Calculations on CrMnIrGe in F-43m, #216 with r2SCAN yield an average partial charge on chromium by Bader partitioning of 0.67 e, an average partial charge on manganese by Bader partitioning of 0.67 e, an average partial charge on iridium by Bader partitioning of -1.36 e and an average partial charge on germanium by Bader partitioning of 0.02 e. Calculations on Zr3Ru in P4/mmm, #123 with r2SCAN yield an average partial charge on zirconium by Bader partitioning of 0.58 e and an average partial charge on ruthenium by Bader partitioning of -1.75 e. Calculations on CuRuO4 in Pnc2, #30 with r2SCAN+U yield an average partial charge on copper by Bader partitioning of 1.35 e, an average partial charge on ruthenium by Bader partitioning of 2.20 e and an average partial charge on oxygen by Bader partitioning of -0.89 e. With r2SCAN+rVV10, we obtain for RbCeAlS4 in P21/m an average partial charge on rubidium by Bader partitioning of 0.84 e, an average partial charge on cerium by Bader partitioning of 1.99 e, an average partial charge on aluminum by Bader partitioning of 2.34 e and an average partial charge on sulfur by Bader partitioning of -1.29 e. With r2SCAN, we obtain for Sr4In2N in I41/amd, #141 an average partial charge on strontium by Bader partitioning of 1.29 e, an average partial charge on indium by Bader partitioning of -1.56 e and an average partial charge on nitrogen by Bader partitioning of -2.04 e. Calculations on Ca2MnWO6 in P21/c with r2SCAN+U yield an average partial charge on calcium by Bader partitioning of 1.61 e, an average partial charge on manganese by Bader partitioning of 1.57 e, an average partial charge on tungsten by Bader partitioning of 3.17 e and an average partial charge on oxygen by Bader partitioning of -1.33 e. With r2SCAN, we obtain for MgIn5 in C2/m, #12 an average partial charge on magnesium by Bader partitioning of 1.36 e and an average partial charge on indium by Bader partitioning of -0.27 e. Calculations on V6MnFe in Pm-3, #200 with r2SCAN yield an average partial charge on vanadium by Bader partitioning of 0.41 e, an average partial charge on manganese by Bader partitioning of -1.10 e and an average partial charge on iron by Bader partitioning of -1.38 e. With r2SCAN+rVV10, we obtain for YScSe3 in C2 an average partial charge on yttrium by Bader partitioning of 1.94 e, an average partial charge on scandium by Bader partitioning of 1.81 e and an average partial charge on selenium by Bader partitioning of -1.25 e. Calculations on PdNb4Se8 in P63/mmc with r2SCAN yield an average partial charge on palladium by Bader partitioning of 0.25 e, an average partial charge on niobium by Bader partitioning of 1.44 e and an average partial charge on selenium by Bader partitioning of -0.75 e. Calculations on Rb2PdRh2S4 in Fmmm with r2SCAN yield an average partial charge on rubidium by Bader partitioning of 0.83 e, an average partial charge on palladium by Bader partitioning of 0.25 e, an average partial charge on rhodium by Bader partitioning of 0.33 e and an average partial charge on sulfur by Bader partitioning of -0.64 e. With r2SCAN, we obtain for RbMg4Tl5 in P4/mmm, #123 an average partial charge on rubidium by Bader partitioning of 0.68 e, an average partial charge on magnesium by Bader partitioning of 1.38 e and an average partial charge on thallium by Bader partitioning of -1.24 e.